Computed values

Ra2Pt in P-3m1 by r2SCAN meta-GGA => magnetic moment 0.00 μB/formula unit